DFT results

At the HISS level, SrPdNi (Imma) shows a unit cell volume (Z = 4) of 222.4 Å³.
According to DFT (r2SCAN), Zr2TiCu3 (R-3m) has a unit cell volume (hexagonal axes, 18 atoms) of 288.5 Å³ and a volume per atom of 16.03 Å³.
At the PBE+D3(BJ) level, tellurium(IV) oxide (Pmc2_1) shows a unit cell volume of 184.4 Å³, a number of atoms in the cell of 12 and a volume per atom of 15.37 Å³.
At the DFT (LDA) level, boron nitride (Fmm2) shows a unit cell volume of 70.02 Å³, a number of atoms in the cell of 8 and a volume per atom of 8.753 Å³.
According to DFT (r2SCAN), YGaSiGe (P4/mmm) has a unit cell volume of 151.9 Å³, a number of atoms in the cell of 8 and a volume per atom of 18.98 Å³.
At the HSE06+D3 level, SrPtI6 (R-3m) shows a unit cell volume (hexagonal axes, 24 atoms) of 1042 Å³ and a volume per atom of 43.41 Å³.
According to PET-OMat-S (machine-learned potential), RhCo4 (R-3m) has a unit cell volume (hexagonal axes, Z = 3) of 175.6 Å³.
According to DFT (r2SCAN), lead monoselenide (P6_3/mmc) has a unit cell volume (Z = 2) of 119.5 Å³.